Calculated properties

- Cs3PSeS2 in Cm: SevenNet-0 (machine-learned potential) volume of the unit cell (Z = 2) 548.0 Å³
- Zr$_4$P$_3$ in R-3m, rhombohedral: r2SCAN+rVV10 volume of the unit cell (hexagonal axes) 408.7 Å³, number of formula units Z 3
- Y$_3$C in Immm, orthorhombic: rev-vdW-DF2 unit-cell volume 200.0 Å³, number of formula units Z 2
- La$_3$AlO$_6$ in Cmc2$_1$, orthorhombic: HSE06 unit cell volume (Z = 4) 618.8 Å³, volume per atom 15.47 Å³